Simulation summary

According to DFT-r2SCAN, Ce2GdTh5 (I4mm, No. 107) has a total spin moment of 0.00 μB per formula unit. According to DFT-r2SCAN, CoNiTi2O6 (R3, No. 146) (remark: not the ground state) has a net magnetic moment per f.u. of 5.0 Bohr magnetons. At the DFT-r2SCAN level, Fe9Zn2Cd (Cmmm, No. 65) (remark: another spin order may be lower) shows a magnetic moment of 23.54 μB/formula unit. According to rev-vdW-DF2, LaOI (lanthanum oxyiodide) (P4/nmm, No. 129) has a total spin moment of 0.00 μB per formula unit. At the DFT-r2SCAN level, Mo2Mn4Ga3C3 (C2/c, No. 15) shows a total spin moment of 11.58 μB per formula unit. According to r2SCAN+rVV10, LaPt6 (R-3m, No. 166) has a magnetic moment of 0.00 μB/formula unit. At the r2SCAN+rVV10 level, KWO2N (Pbcm, No. 57) shows a magnetic moment of 0.00 μB/formula unit. At the DFT-HSE06 level, LuTaO4 (lutetium tantalate) (Pnc2, No. 30) shows a net magnetic moment of 0.00 μB per formula unit. According to DFT-r2SCAN, Ba4SrAs4 (Cmce) has a magnetic moment of 0.00 μB per formula unit. At the r2SCAN+U level, Cs3Mn3V4O16 (P-1, No. 2) (remark: the magnetic order is undecided) shows a magnetic moment of 12.00 μB/formula unit. According to PW91, EuNaInHg (P4/nmm, No. 129) (remark: another spin order may be lower) has a total magnetic moment of 7.13 μB per formula unit. According to DFT-r2SCAN, TiIrSn (F-43m, No. 216) has a total spin moment per formula unit of 1.0 μB.